DFT results

Task: estimate the MACE-MPA-0 (machine-learned potential) result for cobalt monoboride (Pnma).
Answer: conventional cell volume (Z = 4) 62.06 Å³

Task: estimate the HSE06 result for Cu2GaAlO2Se2 (C2).
Answer: conventional cell volume 271.0 Å³, number of formula units Z 2 and volume per atom 16.94 Å³

Task: estimate the OFR2 result for LiMgPtSn (F-43m).
Answer: conventional cell volume (16 atoms) 262.9 Å³

Task: estimate the optB88-vdW result for YSc2InN4 (Pmmm).
Answer: conventional cell volume 102.3 Å³, number of atoms in the cell 8 and volume per atom 12.78 Å³

Task: estimate the r2SCAN+U result for CsHgNiF6 (Imma).
Answer: conventional cell volume 579.2 Å³ and number of formula units Z 4

Q: What does r²SCAN give for Ca2Sc2Sb2O (I4/mmm)?
A: The conventional cell volume is 318.2 Å³ and the number of formula units Z is 2.

Task: estimate the rigid-ion Morse (force field) result for high-temperature barium germanate.
Answer: conventional cell volume 352.5 Å³ and number of formula units Z 4

Task: estimate the PBEsol result for Ir3Ni (P4/mmm).
Answer: conventional cell volume (Z = 1) 52.70 Å³

Task: estimate the PBEsol result for CaCrF6 (R-3m).
Answer: conventional cell volume (hexagonal axes, 24 atoms) 276.8 Å³ and volume per atom 11.53 Å³

Q: What does r²SCAN give for rock-salt HfN (Fm-3m)?
A: The conventional cell volume (Z = 4) is 91.82 Å³.

Q: What does r2SCAN+rVV10 give for La2GeCl2 (P-3m1)?
A: The conventional cell volume (Z = 1) is 144.1 Å³.

Q: What does GFN1-xTB (tight binding) give for CaPb4Te2Se3 (Cm)?
A: The conventional cell volume is 534.3 Å³, the number of formula units Z is 2 and the volume per atom is 26.71 Å³.

Q: What does rev-vdW-DF2 give for SnSeS (P3m1)?
A: The conventional cell volume is 295.8 Å³ and the number of atoms in the cell is 12.

Q: What does rev-vdW-DF2 give for antifluorite lithium selenide?
A: The conventional cell volume (Z = 4) is 214.0 Å³ and the volume per atom is 17.83 Å³.

Q: What does rev-vdW-DF2 give for orthorhombic neodymium orthoferrite?
A: The conventional cell volume is 237.4 Å³, the number of atoms in the cell is 20 and the volume per atom is 11.87 Å³.

Q: What does r²SCAN give for MnPtBr6 (R-3)?
A: The conventional cell volume (hexagonal axes) is 635.0 Å³ and the number of formula units Z is 3.

Q: What does MACE-MPA-0 (machine-learned potential) give for niobium monoxide (Pm-3m)?
A: The conventional cell volume is 76.71 Å³ and the number of formula units Z is 3.

Task: estimate the LAK result for IrPb4 (P4/nbm).
Answer: conventional cell volume (Z = 2) 295.1 Å³

Task: estimate the r2SCAN+rVV10 result for H5BNCl (Cmc21).
Answer: conventional cell volume (Z = 4) 311.7 Å³

Q: What does PBEsol give for CoNiPt2 (I4/mmm)?
A: The conventional cell volume is 103.0 Å³ and the number of formula units Z is 2.

Q: What does PBEsol give for MgCdZn2O4 (I4/mmm)?
A: The conventional cell volume is 169.6 Å³, the number of formula units Z is 2 and the volume per atom is 10.60 Å³.

Q: What does LDA+U give for BeZn3TeS3 (Ima2)?
A: The conventional cell volume is 599.5 Å³ and the number of atoms in the cell is 32.

Q: What does PBE+D3 give for sodium lanthanum oxide (R-3m)?
A: The conventional cell volume (hexagonal axes, Z = 3) is 194.2 Å³ and the volume per atom is 16.18 Å³.

Q: What does r²SCAN give for metallic rhodium (Fm-3m)?
A: The conventional cell volume (4 atoms) is 55.79 Å³ and the volume per atom is 13.95 Å³.

Q: What does PBE give for Zr3FeB4 (Pmmm)?
A: The conventional cell volume (8 atoms) is 94.64 Å³ and the volume per atom is 11.83 Å³.

Q: What does WC give for KMgP (P4/nmm)?
A: The conventional cell volume (6 atoms) is 147.2 Å³.

Q: What does MS-B86bl give for MgZnSSe (P4/mmm)?
A: The conventional cell volume is 74.29 Å³ and the number of formula units Z is 1.

Q: What does r2SCAN+U give for Cu11Mn13O32 (C2/m)?
A: The conventional cell volume (112 atoms) is 1156 Å³.

Q: What does r²SCAN give for LiY2MgSn2Bi2 (P-4m2)?
A: The conventional cell volume (Z = 1) is 209.1 Å³ and the volume per atom is 26.14 Å³.

Q: What does GFN1-xTB (tight binding) give for B3AlN4 (Cm)?
A: The conventional cell volume is 120.4 Å³ and the number of formula units Z is 2.

Q: What does PBE give for AIS (Fdd2) (remark: doubtful: it relaxed to a cell whose proportions differ from the given one's by over 8%)?
A: The conventional cell volume (32 atoms) is 807.3 Å³.

Q: What does r²SCAN give for scheelite lutetium orthovanadate?
A: The conventional cell volume (Z = 4) is 273.2 Å³.